With PET-OMat-S (machine-learned potential), we obtain for iridium pernitride (IrN2) (P2_1/c, #14) (+1.5% uniaxial strain along [100]) a lowest q = 0 optical phonon frequency ν_opt (minus sign if imaginary) of 171.6 cm⁻¹.